{"compound": "Pt2ThLi2", "space_group": "R-3m", "method": "r²SCAN", "net moment [μB per formula unit]": 0.00}